Computed values

DFT-r2SCAN predicts that Zr2PtPdGa2 [P-6m2] has a cell volume V of 102.9 Å³, a number of atoms in the cell of 6 and a volume per atom of 17.15 Å³.
r2SCAN+rVV10 gives La4ThP5 [I4/m] a cell volume V (20 atoms) of 540.4 Å³.
DFT-PBEsol predicts that CuPo [F-43m] has a cell volume V of 215.0 Å³, a number of atoms in the cell of 8 and a volume per atom of 26.87 Å³.
rVV10 gives GaGeSe [R-3m] a cell volume V (hexagonal axes) of 457.6 Å³, a number of formula units Z of 6 and a volume per atom of 25.42 Å³.
r2SCAN+D3(BJ) predicts that CdSnO2 [P4/nmm] has a cell volume V (8 atoms) of 127.2 Å³ and a volume per atom of 15.90 Å³.
DFT-r2SCAN gives TlB2F7 [P3_1] a cell volume V of 427.5 Å³ and a number of atoms in the cell of 30.
DFT-PBEsol predicts that ZrSF2 [P4/mmm] has a cell volume V (4 atoms) of 84.06 Å³.
EAM (force field) predicts that Fe2CoNi [R-3m] has a cell volume V (hexagonal axes, 12 atoms) of 135.2 Å³.
DFT-r2SCAN gives MnTc3O8 [C222] a cell volume V (24 atoms) of 286.1 Å³ and a volume per atom of 11.92 Å³.
DFT-PBE gives CoRh2O4 [Fd-3m] a cell volume V (Z = 8) of 626.4 Å³.
DFT-r2SCAN gives Mn2Si [Fm-3m] a cell volume V of 198.0 Å³, a number of formula units Z of 4 and a volume per atom of 16.50 Å³.
PET-OMat-S (machine-learned potential) gives Ta5NbMo6 [Immm] a cell volume V of 404.7 Å³ and a number of atoms in the cell of 24.
PET-OMat-S+D3(BJ) (machine-learned potential) predicts that AlB7N8 [P-6m2] has a cell volume V of 163.2 Å³ and a number of formula units Z of 1.
DFT (LDA) gives Cs2AuSb [Cmcm] a cell volume V of 602.9 Å³ and a number of formula units Z of 4.
DFT-r2SCAN gives NiPd4Pt2 [I4/mmm] a cell volume V of 202.7 Å³ and a number of formula units Z of 2.
r2SCAN+D4 gives BeCd4S5 [I-4] a cell volume V (Z = 2) of 447.8 Å³.
DFT-PBE predicts that Ge2InSbTe5 [Cm] has a cell volume V of 589.7 Å³ and a number of formula units Z of 2.
r2SCAN+D3(BJ) predicts that ZrPtS4 [P2/m] has a cell volume V (6 atoms) of 123.4 Å³.
DFT-r2SCAN predicts that ScAl3O6 [Pbcn] has a cell volume V of 438.8 Å³ and a number of atoms in the cell of 40.
SOGGA11 predicts that GeSnS2 [C2/m] has a cell volume V of 331.0 Å³ and a number of atoms in the cell of 16.
DFT-r2SCAN gives Ta3VRu2 [Cmmm] a cell volume V of 373.4 Å³, a number of atoms in the cell of 24 and a volume per atom of 15.56 Å³.
MACE-MPA-0+D3(BJ) (machine-learned potential) gives InSbO3 [R-3] a cell volume V (hexagonal axes, Z = 6) of 505.6 Å³.
r2SCAN+rVV10 gives BiGeSe3 [R3m] a cell volume V (hexagonal axes, Z = 3) of 380.2 Å³ and a volume per atom of 25.35 Å³.
HSE12s gives Y2GaSi2 [Immm] a cell volume V of 203.5 Å³, a number of atoms in the cell of 10 and a volume per atom of 20.35 Å³.
SCAN gives fluorite-type PtSn2 a cell volume V of 264.1 Å³ and a number of atoms in the cell of 12.
DFT-HSE06 predicts that CeMoO4Cl [Pc] has a cell volume V of 444.9 Å³ and a number of formula units Z of 4.
DFT-r2SCAN gives Co4PtPd2Ni3 [P4mm] a cell volume V of 121.7 Å³ and a number of formula units Z of 1.
vdW-DF3-opt1 predicts that TaV2N [C2/m] has a cell volume V (Z = 2) of 97.50 Å³ and a volume per atom of 12.19 Å³.
SOGGA predicts that Nb6AlSnC2 [Fm-3m] has a cell volume V of 626.1 Å³ and a number of formula units Z of 4.
DFT-PBE predicts that GaAl2NAs2 [Imm2] has a cell volume V (Z = 2) of 224.7 Å³ and a volume per atom of 18.72 Å³.
r2SCAN+D3(BJ)-ATM predicts that CaAu2Al [R-3m] has a cell volume V (hexagonal axes) of 254.9 Å³ and a number of formula units Z of 3.
DFT-r2SCAN predicts that MgIrP [P-6m2] has a cell volume V of 50.20 Å³ and a number of formula units Z of 1.